DFT results

Compound & Symmetry & Functional & Result \\
\hline
orthorhombic PdNiSi$_2$ & No. 25 & PET-OMat-S (machine-learned potential) & conventional cell volume 52.10 Å³; number of formula units Z 1 \\
lanthanum dititanate pyrochlore & - & PBEsol & cell volume V (88 atoms) 1118 Å³; volume per atom 12.71 Å³ \\
Ti4IrNi3 & R-3m & PBEsol & cell volume (hexagonal axes, Z = 3) 323.8 Å³ \\
cubic LiTiRuSb & No. 216 & r²SCAN & conventional cell volume (Z = 4) 243.2 Å³ \\
monoclinic GaSc$_2$BN$_4$ & No. 6 & PET-MAD-S 1.6 (machine-learned potential) & volume of the conventional unit cell (8 atoms) 92.91 Å³; volume per atom 11.61 Å³ \\
monoclinic K$_3$SnTe$_3$ & No. 14 & r2SCAN+rVV10 & unit cell volume (28 atoms) 1107 Å³; volume per atom 39.53 Å³ \\
tetragonal Ba$_2$MnAlAsO$_3$ & No. 129 & r²SCAN & cell volume 272.8 Å³; number of atoms in the cell 16 \\
In2GaP3 & Imm2 & PET-OMat-S (machine-learned potential) & volume of the unit cell (Z = 2) 293.4 Å³ \\
AgVTeO6 & P-31c & r2SCAN+U & conventional cell volume (18 atoms) 226.8 Å³ \\
face-centered cubic iridium & - & PBE & cell volume V 58.07 Å³; number of atoms in the cell 4; volume per atom 14.52 Å³ \\
D022 titanium trialuminide & - & HISS & unit cell volume (Z = 2) 124.0 Å³; volume per atom 15.50 Å³ \\
trigonal sodium sulfite (Na$_2$SO$_3$) & No. 147 & HSE06 & conventional cell volume (12 atoms) 159.5 Å³; volume per atom 13.29 Å³ \\
tetragonal strontium indium sulfide (SrIn$_2$S$_4$) & No. 97 & r²SCAN & cell volume V (14 atoms) 368.0 Å³ \\
orthorhombic Ta$_3$VSe$_{10}$ & No. 38 & PBE+U & unit-cell volume 931.1 Å³; number of formula units Z 2 \\
La2LuSn2 & Immm & r2SCAN+D3(BJ)-ATM & unit cell volume 313.4 Å³; number of atoms in the cell 10; volume per atom 31.34 Å³ \\
spinel FeCr2S4 & Fd-3m & r2SCAN0 & cell volume V 1017 Å³; number of atoms in the cell 56; volume per atom 18.16 Å³ \\
rhombohedral CdBe$_3$S$_4$ & No. 160 & r²SCAN & unit-cell volume (hexagonal axes, 24 atoms) 403.7 Å³; volume per atom 16.82 Å³ \\
rhombohedral scandium(III) telluride (Sc$_2$Te$_3$) & No. 148 & PET-OMAD-S (machine-learned potential) & unit cell volume (hexagonal axes, Z = 6) 867.5 Å³ \\
cubic BaTiO3 & Pm-3m & r²SCAN & cell volume V (5 atoms) 64.27 Å³ \\
tetragonal Ga$_2$SbP & No. 115 & r2SCAN+D4 & cell volume V 96.04 Å³; number of formula units Z 1 \\
tetragonal ZrTi$_3$Ge$_2$ & No. 107 & r²SCAN & unit cell volume 208.4 Å³; number of formula units Z 2; volume per atom 17.37 Å³ \\
orthorhombic Y$_{11}$Cu$_4$Zn$_9$ & No. 65 & r²SCAN & unit-cell volume (Z = 2) 1031 Å³ \\
tetragonal ordered In$_{0.75}$Al$_{0.25}$P & No. 115 & r2SCAN+D4+SOC & unit-cell volume (8 atoms) 192.6 Å³ \\
tetragonal ZrTaAg & No. 129 & SOGGA11 & conventional cell volume (Z = 2) 119.1 Å³ \\
cubic V$_6$MnSi & No. 200 & r²SCAN & cell volume 102.6 Å³; number of atoms in the cell 8 \\
InGa3As2Sb2 & R3m & PET-MAD-S 1.6 (machine-learned potential) & unit cell volume (hexagonal axes) 654.1 Å³; number of atoms in the cell 24 \\
rhombohedral NaNbN$_2$ & No. 166 & r²SCAN & cell volume V (hexagonal axes) 142.5 Å³; number of formula units Z 3 \\
HgCd3Se2Te2 & P3m1 & HSE06 & volume of the conventional unit cell (8 atoms) 257.0 Å³ \\
3R-lithium titanium disulfide & No. 166 & MACE-MPA-0 (machine-learned potential) & cell volume V (hexagonal axes) 194.4 Å³; number of atoms in the cell 12; volume per atom 16.20 Å³ \\
Ba2TiRuO6 & Fm-3m & PBEsol & unit cell volume (40 atoms) 501.5 Å³ \\
trigonal B$_6$PAs$_3$Sb$_2$ & No. 156 & r2SCAN+D4 & volume of the conventional unit cell (12 atoms) 175.4 Å³ \\
tetragonal Sc$_2$RuSn & No. 123 & MACE-MPA-0 (machine-learned potential) & volume of the conventional unit cell (4 atoms) 78.98 Å³ \\